Computed values

## calcite-type GaBO₃ in R3̄c
DFT (LDA) results
unit cell volume (hexagonal axes): 255.0 Å³
number of atoms in the cell: 30
volume per atom: 8.500 Å³

## Ag3AsO3 in R3c
DFT-r2SCAN results
unit cell volume (hexagonal axes, Z = 6): 595.8 Å³